Computed values

r2SCAN+rVV10 run on amorphous IWO (In:W = 87:13) (remark: a learned potential made the glass) finished: vibrational entropy at 300 K = 2.69 k_B per atom, zero-point vibrational energy = 62.6 meV per atom
r²SCAN run on Co4AgAl5 in P4/mmm, #123 finished: E_hull = 23 meV per atom, energy of cohesion = 4.41 eV per atom, N(EF) = 0.24 per eV per atom, unrenormalised electronic heat capacity coefficient = 5.8 mJ/(mol K²), ρ = 6.43 g/cc
r²SCAN run on Ti2AuC MAX phase finished: E_hull = 34 meV per atom, energy of cohesion = 5.83 eV per atom, N(EF) = 0.83 per eV per atom, unrenormalised electronic heat capacity coefficient = 7.84 mJ/(mol K²), ρ = 9.14 g/cc, E_form (SOC) = -0.748 eV per atom
PET-OMAD-S (machine-learned potential) run on AuPd in P-6m2, #187 finished: entropy at 298.15 K = 81.22 J/(mol K)
r²SCAN run on langasite-type La3Ga5ZrO14 finished: heat capacity at constant volume (50 K) = 85 J/(mol K), heat capacity at constant volume (100 K) = 205 J/(mol K), heat capacity at constant volume (200 K) = 361 J/(mol K), heat capacity at constant volume (298 K) = 444 J/(mol K), heat capacity at constant volume (600 K) = 534 J/(mol K), heat capacity at constant volume (1000 K) = 559 J/(mol K)
r²SCAN run on BiScTeO6 in P-31c, #163 finished: heat capacity at constant volume (50 K) = 32.4 J/(mol K), heat capacity at constant volume (100 K) = 72.0 J/(mol K), heat capacity at constant volume (200 K) = 135.0 J/(mol K), heat capacity at constant volume (298 K) = 171.0 J/(mol K), heat capacity at constant volume (600 K) = 207.9 J/(mol K), heat capacity at constant volume (1000 K) = 218.7 J/(mol K)
PBEsol+DMFT run on ZrVBi in I4/mmm, #139, at the lattice parameters of ZrVSb finished: electronic specific-heat coefficient γ = 5.121 mJ/(mol K²)
r2SCAN+U run on LiCaUF8 in I-4, #82 finished: 50 K vibrational entropy = 26 J/(mol K), 100 K vibrational entropy = 78 J/(mol K), 200 K vibrational entropy = 186 J/(mol K), 298 K vibrational entropy = 273 J/(mol K), 600 K vibrational entropy = 448 J/(mol K), 1000 K vibrational entropy = 584 J/(mol K)
r2SCAN+rVV10 run on ZnSb2F12 in P-1, #2 finished: heat capacity at constant volume (50 K) = 68 J/(mol K), heat capacity at constant volume (100 K) = 153 J/(mol K), heat capacity at constant volume (200 K) = 253 J/(mol K), heat capacity at constant volume (298 K) = 302 J/(mol K), heat capacity at constant volume (600 K) = 351 J/(mol K), heat capacity at constant volume (1000 K) = 366 J/(mol K)
PBEsol+DMFT run on VReSe3Te in Pm, -3% biaxial strain in the (001) plane, other dimensions held finished: electronic specific-heat coefficient γ = 4.722 mJ/(mol K²)
r²SCAN run on Ca4Pt in Pm-3m, #221 finished: E_hull = 45 meV per atom, energy of cohesion = 3.28 eV per atom, N(EF) = 0.61 per eV per atom, unrenormalised electronic heat capacity coefficient = 7.15 mJ/(mol K²), ρ = 3.26 g/cc, E_form (SOC) = -0.447 eV per atom
PBEsol+DMFT run on marcasite-type NiSe2 in Pnnm, (100) surface, 7.3 Å film finished: electronic specific-heat coefficient γ = 9.384 mJ/(mol K²)